DFT results

crystal	space group	method	result
film of Pm-3n V3Sb(100) on Fm-3m PbS(100)	-	r²SCAN+rVV10	minimum interfacial distance 2.23 angstrom; dipole-induced potential shift at the interface -0.67 eV
orthorhombic Y7Ir2Te2	Imm2	r²SCAN	DOS(E_F) (with SOC) 0.60 per eV per atom